## SrMg2Bi2 (C2/m)
r2SCAN+D4 results
unit cell volume (10 atoms): 316.2 Å³
volume per atom: 31.62 Å³

## H2AlBr5 (P1)
r2SCAN+D3(BJ) results
unit cell volume (Z = 1): 219.6 Å³

## Ga₄LaCa (Imm2, no. 44)
r2SCAN+SOC results
unit cell volume (Z = 2): 265.3 Å³
volume per atom: 22.11 Å³

## NiPdRu₂Si₄ (Pm, no. 6)
GGA-PBEsol results
unit cell volume: 105.9 Å³
number of formula units Z: 1

## K2In3GaBr6 (C2/m)
r2SCAN+rVV10 results
unit cell volume: 823.7 Å³
number of formula units Z: 2

## RuYSb₂ (P4/nmm, no. 129)
r²SCAN results
unit cell volume (Z = 2): 184.3 Å³

## Ni5PdO8 (Pmmm)
r²SCAN results
unit cell volume (14 atoms): 142.1 Å³

## Sc2In (P63/mmc)
GGA-PBEsol results
unit cell volume: 133.7 Å³
number of atoms in the cell: 6

## MnRb₄S₄ (P4₂/nmc, no. 137)
r2SCAN+rVV10 results
unit cell volume: 565.4 Å³
number of atoms in the cell: 18

## WNbSSe₃ (P3m1, no. 156)
PBE+D3(BJ) results
unit cell volume (Z = 1): 118.9 Å³
volume per atom: 19.82 Å³

## ordered Hf₁.₅Ti₀.₅AlC (P3m1, no. 156)
GGA-PBEsol results
unit cell volume: 125.1 Å³
number of atoms in the cell: 8

## face-centered cubic elemental silver
revPBE results
unit cell volume: 72.91 Å³
number of atoms in the cell: 4

## AlGaN2 (P3m1)
GGA-PBEsol results
unit cell volume: 43.68 Å³
number of atoms in the cell: 4

## CoW₃ (Pm3̄n, no. 223)
MACE-MPA-0 (machine-learned potential) results
unit cell volume: 117.6 Å³
number of formula units Z: 2
volume per atom: 14.71 Å³

## Ca₂SCl₂ (P3̄m1, no. 164)
HSE06+D3 results
unit cell volume: 130.8 Å³
number of atoms in the cell: 5

## ThOF2 (P-3c1)
r²SCAN results
unit cell volume (24 atoms): 311.8 Å³

## C₁₀H₈Br₂Cl₂CuN₂ (P2₁/c, no. 14)
r2SCAN+rVV10 results
unit cell volume: 621.5 Å³
number of formula units Z: 2

## SiC₁₁ (P6̄m2, no. 187)
rev-vdW-DF2 results
unit cell volume (Z = 1): 119.9 Å³
volume per atom: 9.990 Å³

## Al₈Nb (I4/mmm, no. 139)
MS2 results
unit cell volume: 292.7 Å³
number of formula units Z: 2

## Li2AlBS4 (I-4)
GGA-PBEsol results
unit cell volume (16 atoms): 274.1 Å³
volume per atom: 17.13 Å³

## W2MoAl2Si4 (C222)
r²SCAN results
unit cell volume: 250.4 Å³
number of atoms in the cell: 18
volume per atom: 13.91 Å³

## Al₂W₂S₅O₃ (P1, no. 1)
HSEsol results
unit cell volume: 185.1 Å³
number of atoms in the cell: 12

## Zr3P (P42/n)
r²SCAN results
unit cell volume: 631.4 Å³
number of formula units Z: 8

## ordered Zn₀.₆Hg₀.₄Se₀.₄Te₀.₆ (Imm2, no. 44)
Stillinger-Weber (force field) results
unit cell volume: 558.3 Å³
number of atoms in the cell: 20
volume per atom: 27.91 Å³